Computed values

TiVN2 (space group Fd-3m) by DFT (PBEsol) => cell volume (Z = 16) 566.4 Å³, volume per atom 8.850 Å³
TaV5 (space group P2/m) by PET-OMAD-S (machine-learned potential) => cell volume (Z = 1) 82.62 Å³
Mg3ZnSe2S2 (space group P4/mmm) by DFT (PBEsol) => cell volume 147.1 Å³, number of formula units Z 1
ZrWN2 (space group P-3m1) by r2SCAN meta-GGA => cell volume 44.19 Å³, number of atoms in the cell 4, volume per atom 11.05 Å³
BiPO4 (bismuth(III) phosphate) (space group Cmcm) by MACE-MPA-0+D3(BJ) (machine-learned potential) => cell volume 320.3 Å³, number of atoms in the cell 24, volume per atom 13.34 Å³
CsUAuSe3 (space group Cmcm) by r2SCAN meta-GGA => cell volume 734.4 Å³, number of formula units Z 4
Ta3NbRe2 (space group P4/mmm) by r2SCAN meta-GGA => cell volume 100.4 Å³, number of formula units Z 1
MgZnF4 (space group P-42_1m) by SevenNet-0 (machine-learned potential) => cell volume 141.2 Å³, number of formula units Z 2
La2TiN3 (space group Immm) by r2SCAN meta-GGA => cell volume (12 atoms) 190.1 Å³
Ta2InSnS4 (space group P-6m2) by DFT (PBEsol) => cell volume 326.3 Å³, number of formula units Z 2, volume per atom 20.40 Å³
GeBiSbTe4 (space group I-4m2) by DFT-LDA => cell volume 432.2 Å³, number of formula units Z 2
ScAl2 (space group P6_3/mmc) by DFT (PBEsol) => cell volume 213.1 Å³, number of formula units Z 4
Rb2CuCrI6 (space group P-3m1) by HSE06 hybrid DFT => cell volume 389.7 Å³, number of formula units Z 1, volume per atom 38.97 Å³
In6AlN2As5 (space group Cm) by PET-OMat-S (machine-learned potential) => cell volume (28 atoms) 676.3 Å³
Nb3CAs (space group Cmcm) by r2SCAN meta-GGA => cell volume (20 atoms) 297.0 Å³
ScF3 (scandium trifluoride) (space group P6/mmm) by r2SCAN meta-GGA => cell volume 214.2 Å³, number of atoms in the cell 12, volume per atom 17.85 Å³
Au (space group Im-3m) by PBE+rVV10L => cell volume 35.30 Å³, number of atoms in the cell 2, volume per atom 17.65 Å³
Hf2TiIrSi4 (space group Pm) by DFT (PBEsol) => cell volume 123.1 Å³, number of atoms in the cell 8
Y2Ag7O2IBr7Cl (space group I4mm) by r2SCAN meta-GGA => cell volume (40 atoms) 934.0 Å³, volume per atom 23.35 Å³
BaAs2V2O8 (space group R-3) by PBE+U => cell volume (hexagonal axes, Z = 3) 549.5 Å³, volume per atom 14.09 Å³
Hf3Zn3C (space group Fd-3m) by r2SCAN meta-GGA => cell volume 1739 Å³, number of formula units Z 16
TiMnMo (space group Imma) by r2SCAN meta-GGA (remark: doubtful) => cell volume (12 atoms) 182.7 Å³
ordered Ba0.5Sr0.5TiO3 (space group Fm-3m) by DFT (PBEsol) => cell volume 488.4 Å³, number of atoms in the cell 40, volume per atom 12.21 Å³
Ba2BiInSe5 (space group Cmc21) by B3LYP => cell volume (Z = 4) 1185 Å³, volume per atom 32.93 Å³